DFT results

Be5PoTe4 (I-4) by HSE06 → calculated band-gap energy 2.5 eV